DFT results

crystal, space group, case, method, remark, result
EuSi2/ZnSe (001), -, -, r2SCAN with HSE06 band edges, this method failed a lab check: a barrier's change between two contacts on one III–V crystal; this method failed a lab check: a barrier's change between two nitrides or other such compounds on Si or Ge, Ec − EF at the interface 0.39 eV; EF − Ev at the interface 1.90 eV
Au4Zn3, R-3, -, r2SCAN, -, cell volume per atom 16 Å^3/atom
Y3Al4, "Cmcm, no. 63", -, r2SCAN, -, bare plasma frequency ωpl 2.52 eV; rms electron group velocity at EF 2.88 ×10⁵ m/s; product of electrical resistivity ρ and carrier mean free path λ 23.7 ×10⁻¹⁶ Ω m²; lowest Drude plasma frequency 1.99 eV; maximum Drude plasma frequency 3.03 eV; resistivity × MFP along the best axis 17.2 ×10⁻¹⁶ Ω m²
chalcopyrite BeSnP2, -, point defect Sn(P), r2SCAN with HSE06 band edges, -, transition level ε(+/0) measured from the VBM 0.35 eV; transition level ε(+/0) measured down from the CBM 1.29 eV; transition level ε(0/-) measured from the VBM 0.91 eV; transition level ε(0/-) measured down from the CBM 0.73 eV